Simulation summary

Within a dielectric-dependent hybrid + SOC, NaTaO3/SrHf0.25Ge0.75O3 on LSAT(001) (remark: this method failed a lab check: barrier for electrons) is found to have an electron barrier from the first layer into the second of 0.524 eV.
Y3Cu in P4/mmm was studied in r2SCAN meta-GGA, where its states at the Fermi level equals 0.92 per eV per atom.
Al4AgNi in P4/mmm was studied in r2SCAN meta-GGA, where its volume equals 17 Å³ per atom.
CuGdO2 in P63/mmc (P = 3 GPa) was studied in rigid-ion Morse (force field) (remark: doubtful: it relaxed to a cell whose proportions differ from the given one's by over 8%), where its lowest optical phonon at the zone centre (negative if imaginary) equals -28.52 cm⁻¹.
MoMnSr2O6 in P1 was studied in HSE06 hybrid DFT, where its calculated least direct gap equals 1.24 eV.
Within r²SCAN+rVV10, WTe2 on PtTe2 is found to have a binding energy of 15.70 meV/Å², a spacing of 3.856 Å and an interface dipole of -0.135 eV.
Within r²SCAN+rVV10, CaO2(001) (I4/mmm) with an AgInO2(01-12) (R-3m) overlayer is found to have a work of separation of 1.08 J/m², a shortest distance across of 2.29 Å and an interface dipole of 0.974 eV.
Within PET-OMAD-S (machine-learned potential), AlBP2 in P-4m2 (-1% biaxial strain in the (001) plane) is found to have an energy relative to the unstrained cell of 1.795 meV/atom and a mean in-plane stress, positive in tension of -1.887 GPa.
Within HSE06 + SOC, free carriers (electrons) in PdCs2I2Cl4 in I4/mmm is found to have a highest power factor over relaxation time (300 K) of 21 ×10¹⁰ W/(m K² s), a highest power factor over relaxation time (600 K) of 53 ×10¹⁰ W/(m K² s) and a highest power factor over relaxation time (900 K) of 78 ×10¹⁰ W/(m K² s).
Within r²SCAN with HSE06 band edges, P incorporated on the Si sublattice in SnPt2Ti2Si in Pm (1b site (0.12, 0.5, 0.88), under growth conditions most favorable to the defect) (remark: further charges may be stable) is found to have a formation energy with Fermi level in mid gap of 0.55 eV.
YbPrS3 in Cmcm (T = 300 K) was studied in r2SCAN meta-GGA (remark: metallic, and in good metals electrons carry most of the heat; the lattice part leaves out scattering by electrons, so may be too high), where its lattice thermal conductivity (a) equals 4.4 W/(m K), its lattice thermal conductivity (b) equals 2.1 W/(m K) and its lattice thermal conductivity (c) equals 2.1 W/(m K).
Within r²SCAN+U, MnZnY2O6 in P21/c (T = 600 K) is found to have a lattice thermal conductivity (a) of 2.7 W/(m K), a lattice thermal conductivity (b) of 2.6 W/(m K) and a lattice thermal conductivity (c) of 2.8 W/(m K).
Within r²SCAN+U, CoCuYBaO5 in P4mm (T = 600 K) is found to have a lattice thermal conductivity within one 100 nm grain (a) of 2.8 W/(m K), a lattice thermal conductivity within one 100 nm grain (b) of 2.8 W/(m K) and a lattice thermal conductivity within one 100 nm grain (c) of 1.1 W/(m K).
Within r2SCAN meta-GGA, Cd2SeTe in P4/mmm is found to have a formation energy of -0.5 eV per atom.
Rh2SeSCl2 in Cm was studied in r²SCAN+rVV10, where its nearest neighbours (Rh–S) equals 2.30 Å, its nearest neighbours (Rh–Se) equals 2.39 Å and its nearest neighbours (Rh–Cl) equals 2.47 Å.
Within r²SCAN shifted to the HSE06 gap, IrSrSiO6 in P312 is found to have a calculated onset above band gap of 0.04 eV, an onset of direct absorption at 10 per μm of 2.13 eV and an efficiency of an ideal solar cell 0.5 μm thick by direct absorption of 27.5 %.
Within r2SCAN meta-GGA, PtCo2Sc5 in I4/mcm is found to have a calculated band gap with spin-orbit coupling of 0.00 eV.
Rb2CdPb in Cmcm was studied in r2SCAN meta-GGA, where its mean electron effective mass equals 0.54 electron masses.
Within r²SCAN with HSE06 band edges, a vacancy on the Ba sublattice in double perovskite DyBa2SbO6 (under the most favorable growth conditions for the defect) (remark: further charges may be stable) is found to have a formation energy with Fermi level in mid gap of -0.13 eV.
Ca4Al2Si2O11 in C2 was studied in r²SCAN+rVV10, where its volume equals 11 Å³ per atom.
Ba2CaRhO6 in Fm-3m was studied in r2SCAN meta-GGA, where its formation energy equals -2.3 eV per atom.
Hole-type charge carriers in B2AsP in I-42d was studied in HSE06 + SOC, where its highest power factor over relaxation time (with a coefficient of at least 100 microvolt per K, 300 K) equals 11 ×10¹⁰ W/(m K² s).
LuSbO4 in P2/c was studied in PBEsol+D3 (remark: doubtful: it includes the strain energy of another functional's geometry), where its formation energy equals -2.5 eV per atom.
Ni9Ti2Ge in P4/mmm was studied in r2SCAN meta-GGA, where its resistivity times mean free path along worst axis equals 91.8 ×10⁻¹⁶ Ω m².